{"formula": "Mg4CrPd15", "sg": "P4/mmm", "xc": "DFT (r2SCAN)", "energy above hull [meV/atom]": 6, "cohesive energy [eV/atom]": 3.99, "states at Fermi level [per eV per atom]": 0.94, "unenhanced Sommerfeld coefficient [mJ/(mol K²)]": 44.4, "density [g/cm³]": 9.59}
{"formula": "Sr3Rh2", "sg": "Cmmm", "xc": "DFT (r2SCAN)", "energy above hull [meV/atom]": 32, "cohesive energy [eV/atom]": 3.44, "states at Fermi level [per eV per atom]": 0.61, "unenhanced Sommerfeld coefficient [mJ/(mol K²)]": 7.20, "density [g/cm³]": 4.80}
{"formula": "AcMgTlH", "sg": "P4/nmm", "xc": "DFT (r2SCAN)", "energy above hull [meV/atom]": 0.0, "cohesive energy [eV/atom]": 2.92, "states at Fermi level [per eV per atom]": 0.39, "unenhanced Sommerfeld coefficient [mJ/(mol K²)]": 3.72, "density [g/cm³]": 8.16, "formation energy with spin-orbit coupling [eV/atom]": -0.547}
{"formula": "Ca4GeBi", "sg": "C2/c", "xc": "DFT (r2SCAN)", "energy above hull [meV/atom]": 98, "cohesive energy [eV/atom]": 3.15, "states at Fermi level [per eV per atom]": 0.22, "unenhanced Sommerfeld coefficient [mJ/(mol K²)]": 3.12, "density [g/cm³]": 3.78, "formation energy with spin-orbit coupling [eV/atom]": -0.718}
{"formula": "Ca2AgGa3Al4", "sg": "P-4m2", "xc": "DFT (r2SCAN)", "energy above hull [meV/atom]": 24, "cohesive energy [eV/atom]": 3.36, "states at Fermi level [per eV per atom]": 0.21, "unenhanced Sommerfeld coefficient [mJ/(mol K²)]": 4.8, "density [g/cm³]": 4.20}
{"formula": "Sr2In6Sn", "sg": "P-3m1", "xc": "DFT (r2SCAN)", "energy above hull [meV/atom]": 41, "cohesive energy [eV/atom]": 2.76, "states at Fermi level [per eV per atom]": 0.40, "unenhanced Sommerfeld coefficient [mJ/(mol K²)]": 8.55, "density [g/cm³]": 6.31, "formation energy with spin-orbit coupling [eV/atom]": -0.404}
{"formula": "LaPd4Al", "sg": "Cmmm", "xc": "DFT (r2SCAN)", "energy above hull [meV/atom]": 2, "cohesive energy [eV/atom]": 4.87, "states at Fermi level [per eV per atom]": 0.29, "unenhanced Sommerfeld coefficient [mJ/(mol K²)]": 4.08, "density [g/cm³]": 9.01}
{"formula": "rock-salt ZrC", "sg": "Fm-3m", "experiment": "cohesive energy = 7.92 eV per atom (cubic, atomization energy from thermochemical data at 298 K), Sommerfeld coefficient = 0.75 mJ/(mol K²) (B1 (NaCl type)), density = 6.63 g/cm³ (298 K)", "xc": "DFT (r2SCAN)", "energy above hull [meV/atom]": 0.0, "cohesive energy [eV/atom]": 7.65, "states at Fermi level [per eV per atom]": 0.13, "unenhanced Sommerfeld coefficient [mJ/(mol K²)]": 0.60, "density [g/cm³]": 6.56}
{"formula": "Ca3Mn2CmO8", "sg": "P4mm", "xc": "r2SCAN+U", "energy above hull [meV/atom]": 27, "states at Fermi level [per eV per atom]": 0.06, "unenhanced Sommerfeld coefficient [×10⁻⁴ k_B/K per atom]": 0.16, "density [g/cm³]": 5.93, "net moment [μB per formula unit]": 0.00, "formation energy with spin-orbit coupling [eV/atom]": -2.863}
{"formula": "TaMo2Se4S2", "sg": "R3m", "xc": "r2SCAN+rVV10", "energy above hull [meV/atom]": 0.0, "cohesive energy [eV/atom]": 5.05, "states at Fermi level [per eV per atom]": 0.25, "unenhanced Sommerfeld coefficient [mJ/(mol K²)]": 5.31, "density [g/cm³]": 6.87, "formation energy with spin-orbit coupling [eV/atom]": -0.906}
{"formula": "Ag2Zn", "sg": "P-62m", "xc": "DFT (r2SCAN)", "energy above hull [meV/atom]": 0.0, "cohesive energy [eV/atom]": 2.45, "states at Fermi level [per eV per atom]": 0.26, "unenhanced Sommerfeld coefficient [mJ/(mol K²)]": 1.83, "density [g/cm³]": 9.64}
{"formula": "Y3ZnAl3Sn2", "sg": "P-62m", "xc": "DFT (r2SCAN)", "energy above hull [meV/atom]": 40, "cohesive energy [eV/atom]": 4.04, "states at Fermi level [per eV per atom]": 0.41, "unenhanced Sommerfeld coefficient [mJ/(mol K²)]": 8.64, "density [g/cm³]": 5.41, "formation energy with spin-orbit coupling [eV/atom]": -0.587}
{"formula": "IrGaGe2", "sg": "Cmcm", "xc": "DFT (r2SCAN)", "energy above hull [meV/atom]": 131, "cohesive energy [eV/atom]": 4.62, "states at Fermi level [per eV per atom]": 0.19, "unenhanced Sommerfeld coefficient [mJ/(mol K²)]": 1.80, "density [g/cm³]": 10.24, "formation energy with spin-orbit coupling [eV/atom]": -0.180}
{"formula": "PdPtAuB", "sg": "R3m", "xc": "DFT (r2SCAN)", "energy above hull [meV/atom]": 71, "cohesive energy [eV/atom]": 5.01, "states at Fermi level [per eV per atom]": 0.24, "unenhanced Sommerfeld coefficient [mJ/(mol K²)]": 2.32, "density [g/cm³]": 14.66, "formation energy with spin-orbit coupling [eV/atom]": -0.145}
{"formula": "Co13Zn3", "sg": "Amm2", "xc": "DFT (r2SCAN)", "energy above hull [meV/atom]": 31, "cohesive energy [eV/atom]": 4.11, "states at Fermi level [per eV per atom]": 0.71, "unenhanced Sommerfeld coefficient [mJ/(mol K²)]": 26.9, "density [g/cm³]": 8.77}
{"formula": "Cs5As2Br12", "sg": "R-3m", "xc": "r2SCAN+rVV10", "energy above hull [meV/atom]": 50, "cohesive energy [eV/atom]": 2.77, "states at Fermi level [per eV per atom]": 0.49, "unenhanced Sommerfeld coefficient [mJ/(mol K²)]": 22.0, "density [g/cm³]": 4.01}
{"formula": "La3Ni3Si2", "sg": "Pnma", "xc": "DFT (r2SCAN)", "energy above hull [meV/atom]": 0.0, "cohesive energy [eV/atom]": 5.05, "states at Fermi level [per eV per atom]": 0.60, "unenhanced Sommerfeld coefficient [mJ/(mol K²)]": 11.36, "density [g/cm³]": 6.64}
{"formula": "Ca4Ni3C4N", "sg": "C2/m", "xc": "DFT (r2SCAN)", "energy above hull [meV/atom]": 53, "cohesive energy [eV/atom]": 5.15, "states at Fermi level [per eV per atom]": 0.30, "unenhanced Sommerfeld coefficient [mJ/(mol K²)]": 8.6, "density [g/cm³]": 3.60}
{"formula": "Y2NiAg3", "sg": "Pmm2", "xc": "DFT (r2SCAN)", "energy above hull [meV/atom]": 112, "cohesive energy [eV/atom]": 3.80, "states at Fermi level [per eV per atom]": 0.71, "unenhanced Sommerfeld coefficient [mJ/(mol K²)]": 10.02, "density [g/cm³]": 7.41}
{"formula": "Hf3Co2NiGa3", "sg": "P-62m", "xc": "DFT (r2SCAN)", "energy above hull [meV/atom]": 0.0, "cohesive energy [eV/atom]": 5.22, "states at Fermi level [per eV per atom]": 0.52, "unenhanced Sommerfeld coefficient [mJ/(mol K²)]": 10.89, "density [g/cm³]": 11.29, "formation energy with spin-orbit coupling [eV/atom]": -0.588}
{"formula": "Sc6In5Al", "sg": "Cmmm", "xc": "DFT (r2SCAN)", "energy above hull [meV/atom]": 7, "cohesive energy [eV/atom]": 3.85, "states at Fermi level [per eV per atom]": 0.55, "unenhanced Sommerfeld coefficient [mJ/(mol K²)]": 15.5, "density [g/cm³]": 5.53}
{"formula": "Mg2NiSi", "sg": "P63/mmc", "xc": "DFT (r2SCAN)", "energy above hull [meV/atom]": 65, "cohesive energy [eV/atom]": 3.46, "states at Fermi level [per eV per atom]": 0.36, "unenhanced Sommerfeld coefficient [mJ/(mol K²)]": 3.36, "density [g/cm³]": 3.60}
{"formula": "Y3Ag2In3", "sg": "P-62m", "xc": "DFT (r2SCAN)", "energy above hull [meV/atom]": 45, "cohesive energy [eV/atom]": 3.66, "states at Fermi level [per eV per atom]": 0.55, "unenhanced Sommerfeld coefficient [mJ/(mol K²)]": 10.32, "density [g/cm³]": 6.98}
{"formula": "TiNiIn", "sg": "P-62m", "xc": "DFT (r2SCAN)", "energy above hull [meV/atom]": 75, "cohesive energy [eV/atom]": 4.22, "states at Fermi level [per eV per atom]": 0.49, "unenhanced Sommerfeld coefficient [mJ/(mol K²)]": 3.45, "density [g/cm³]": 7.77}
{"formula": "Zr2Ru4Ga3", "sg": "C2/m", "xc": "DFT (r2SCAN)", "energy above hull [meV/atom]": 65, "cohesive energy [eV/atom]": 5.55, "states at Fermi level [per eV per atom]": 0.39, "unenhanced Sommerfeld coefficient [mJ/(mol K²)]": 8.19, "density [g/cm³]": 9.49}
{"formula": "YMgAuZn", "sg": "F-43m", "xc": "DFT (r2SCAN)", "energy above hull [meV/atom]": 24, "cohesive energy [eV/atom]": 3.27, "states at Fermi level [per eV per atom]": 0.48, "unenhanced Sommerfeld coefficient [mJ/(mol K²)]": 4.52, "density [g/cm³]": 7.79, "formation energy with spin-orbit coupling [eV/atom]": -0.604}
{"formula": "Ca3GaN", "sg": "Pm-3m", "xc": "DFT (r2SCAN)", "energy above hull [meV/atom]": 49, "cohesive energy [eV/atom]": 3.48, "states at Fermi level [per eV per atom]": 0.61, "unenhanced Sommerfeld coefficient [mJ/(mol K²)]": 7.15, "density [g/cm³]": 2.96}
{"formula": "Hf2TiNi2Pd2As4", "sg": "Pm", "xc": "DFT (r2SCAN)", "energy above hull [meV/atom]": 24, "cohesive energy [eV/atom]": 5.01, "states at Fermi level [per eV per atom]": 0.14, "unenhanced Sommerfeld coefficient [mJ/(mol K²)]": 3.7, "density [g/cm³]": 9.43, "formation energy with spin-orbit coupling [eV/atom]": -0.785}
{"formula": "Cu3GaTe4", "sg": "Pmn21", "xc": "r2SCAN+rVV10", "energy above hull [meV/atom]": 18, "cohesive energy [eV/atom]": 3.36, "states at Fermi level [per eV per atom]": 0.55, "unenhanced Sommerfeld coefficient [mJ/(mol K²)]": 10.32, "density [g/cm³]": 6.25, "formation energy with spin-orbit coupling [eV/atom]": -0.176}
{"formula": "Li7Mg", "sg": "Fm-3m", "xc": "DFT (r2SCAN)", "energy above hull [meV/atom]": 2, "cohesive energy [eV/atom]": 1.60, "states at Fermi level [per eV per atom]": 0.50, "unenhanced Sommerfeld coefficient [mJ/(mol K²)]": 9.36, "density [g/cm³]": 0.73}
{"formula": "Co3Ga4", "sg": "C2/m", "xc": "DFT (r2SCAN)", "energy above hull [meV/atom]": 34, "cohesive energy [eV/atom]": 3.81, "states at Fermi level [per eV per atom]": 0.24, "unenhanced Sommerfeld coefficient [mJ/(mol K²)]": 3.85, "density [g/cm³]": 8.22}
{"formula": "Cu2PtTe6", "sg": "P-31m", "xc": "r2SCAN+rVV10", "energy above hull [meV/atom]": 22, "cohesive energy [eV/atom]": 3.42, "states at Fermi level [per eV per atom]": 0.40, "unenhanced Sommerfeld coefficient [mJ/(mol K²)]": 8.55, "density [g/cm³]": 8.41, "formation energy with spin-orbit coupling [eV/atom]": -0.146}